Computed values

## cubic La3CoSn [Pm-3m, #221]
HISS+SOC results
conventional cell volume: 147.1 Å³
number of formula units Z: 1

## triclinic La2MnFeO6 [P-1, #2]
r2SCAN+U results
unit cell volume: 119.4 Å³
number of formula units Z: 1